Simulation summary

We ran CAM-B3LYP on MgV$_{2}$O$_{2}$F$_{8}$ (C2/m) (-1% (001) biaxial strain) and found that its computed bandgap energy is 8.86 eV. We ran HSE06 on intermetallic KPt$_{3}$In$_{5}$Ga (P$\bar{3}$m1) and found that its computed bandgap energy is 0.00 eV. We ran HSE06 on Ni2Si (Pnma) (-0.75% biaxial strain in the (100) plane) and found that its computed bandgap energy is 0.00 eV. Experimentally, unstrained Ni2Si (Pnma) has a band gap of 0 eV (metallic, no gap). We ran HSE06 on intermetallic CoNiCu (P3m1) and found that its computed bandgap energy is 0.00 eV.